Au3AgY2 (space group P-3m1, No. 164) by r2SCAN → absorption cross section per unit volume of a small sphere in water from 400 to 700 nm 32 μm²/μm³, absorption cross section per unit volume of a small sphere in water from 700 to 1350 nm 4.9 μm²/μm³
SnNd2S5 (space group Pbam, No. 55), calculated at 600 K by r2SCAN → median v_g of heat-carrying phonons along the direction of lowest κ 1.7 km s⁻¹, median lifetime of heat-carrying phonons along the direction of lowest thermal conductivity 3.2 ps
ordered W0.875Mo0.125Se2 (space group P-6m2, No. 187), rhenium incorporated on the tungsten sublattice (Re(W)), Wyckoff position 3k (0.83, 0.17, 0.5) by r²SCAN+rVV10 with HSE06 band edges → (+1/0) charge transition level above the VBM 0.94 eV, (+1/0) charge transition level below the CBM 0.54 eV, (0/-1) charge transition level above the VBM 1.37 eV, (0/-1) charge transition level below the CBM 0.11 eV
Pd2BiO4 (space group I41/a, No. 88) by r2SCAN → number of electrons in occupied 6s states per Bi atom 1.8, mean energy of the filled bismuth 6s states measured from the Fermi level -9.13 eV, number of electrons in occupied 6p states per Bi atom 1.2, mean energy of the filled bismuth 6p states measured from the Fermi level -4.75 eV, number of electrons in occupied 4d states per Pd atom 8.4, mean energy of the filled palladium 4d states measured from the Fermi level -2.94 eV
Bi5Al3Cl12 (space group R-3c) by r²SCAN+rVV10 and r²SCAN → frequency ω of the strongest infrared-active mode 497 1/cm, integrated intensity of the strongest infrared absorption band 1120 km/mol, IR intensity summed over all modes 4700 km/mol, highest polar LO phonon frequency 520 1/cm
GaEu2O3F (space group P4/nmm, No. 129) by r2SCAN → solar energy absorption of an opaque layer 86 %, visible light transmittance of a 10 nm film 75 %, spectral width of the hyperbolic regime 0.02 eV, average imaginary part of the interband relative permittivity (800–2500 nm) 1.0
SnFeMo (space group F-43m, No. 216) by r2SCAN → magnetic moment 0.00 μ_B/atom
ilmenite-type ZnGeO3 (space group R-3, No. 148) by r2SCAN → calculated bandgap 3.12 eV
AlCd2AgSe4 (space group I-42m, No. 121) by HSE06 → calculated bandgap 1.85 eV
Sr3OsN3 (space group Cmcm) by r2SCAN → formation energy -0.72 eV atom⁻¹
ordered Ge0.125Si0.875 (space group P3m1, No. 156), biaxially strained by -1.5% in the (10-10) plane by HSE06 → calculated smallest direct gap 1.398 eV
FeNi3Ga2 (space group P-3m1) by r2SCAN → number of electrons in occupied 3d states per Fe atom 6.6, mean energy of the filled iron 3d states measured from the Fermi level -3.48 eV, number of electrons in occupied 3d states per Ni atom 8.9, mean energy of the filled nickel 3d states measured from the Fermi level -2.22 eV, number of electrons in occupied 4s states per Ga atom 1.2, mean energy of the filled gallium 4s states measured from the Fermi level -7.74 eV
In5NiSc (space group P4/mmm, No. 123) by r2SCAN → incompressibility 74 GPa
NiSr2N2 (space group I4/mmm, No. 139) by r2SCAN → root-mean-square displacement of strontium along the c axis at 298 K 0.083 Å, r.m.s. amplitude of thermal vibration of Sr transverse to the c-axis at T = 298 K 0.083 Å, root-mean-square displacement of nickel along the c axis at 298 K 0.076 Å, r.m.s. amplitude of thermal vibration of Ni transverse to the c-axis at T = 298 K 0.084 Å, root-mean-square displacement of nitrogen along the c axis at 298 K 0.082 Å, r.m.s. amplitude of thermal vibration of N transverse to the c-axis at T = 298 K 0.097 Å
amorphous Sn47In40Ga13 oxide by r²SCAN+rVV10 (remark: a learned potential made the glass; this method failed its lab check; its conductivities tend to be low) → 600 K thermal conductivity by the Allen-Feldman (AF) method 0.927 W/m·K
ordered Hf2Se2.5S0.5 (space group C2/m, No. 12) by r2SCAN → electric field gradient V_zz at S -0.81 ×10²¹ V/m², η of the EFG at S 0.53, modulus of the sulfur nuclear quadrupole coupling e²Qq/h 1.36 MHz, highest zero-field quadrupole resonance frequency of the S nuclei 0.710 MHz
rutile SnO2 (space group P42/mnm, No. 136), vacancy-niobium pair (v(Sn)–Nb(Sn)) by r2SCAN (remark: the host may rearrange around Nb_Sn–v_Sn(0); Nb_Sn–v_Sn can rearrange into a lower defect; the host may rearrange around v_Sn(-1); v_Sn can rearrange into a lower defect) → complex binding energy for (Nb(Sn)-v(Sn))^× formed from Nb(Sn)^• + v(Sn)′ (energy released on pairing) 2.17 eV
CoSrP2O7 (space group P21/c, No. 14) by r²SCAN+U → average spin moment m_s per Co site including the moments it induces 3 Bohr magnetons
Hf2MgO5 (space group Cmcm, No. 63) by r²SCAN shifted to the HSE06 gap → direct optical absorption onset E_onset at 1 μm⁻¹ 6.69 eV, calculated energy difference ΔE (absorption onset minus band gap) 0.24 eV, direct optical absorption onset E_onset at 10 μm⁻¹ 7.06 eV, linear absorption coefficient (direct transitions, 589 nm) 0.00 per μm, maximum theoretical PV efficiency for a 0.5-micrometer-thick absorber (direct absorption only) 0.0 %
AgSiF5 (space group C2/c, No. 15) by r2SCAN → average phonon frequency of the Ag atoms 81 1/cm, average phonon frequency of the Si atoms 547 1/cm, average phonon frequency of the F atoms 360 1/cm
CaFeSn3 (space group I4mm) by r2SCAN → R(450 nm) 58 %, R(550 nm) 58 %, R(633 nm) 57 %, R(650 nm) 56 %
Cu2SiSe2S (space group Cmc21, No. 36) by PBEsol → formation energy -0.34 eV atom⁻¹
SiBOxNy glass (Si:B = 80:20, O:N = 89:11) by r2SCAN (remark: a learned potential made the glass) → static dielectric constant 3.94
TiPd2Zn (space group I4/mmm) by r2SCAN → absorption cross section per unit volume of a small sphere in water from 400 to 700 nm 12 μm²/μm³, absorption cross section per unit volume of a small sphere in water from 700 to 1350 nm 4.1 μm²/μm³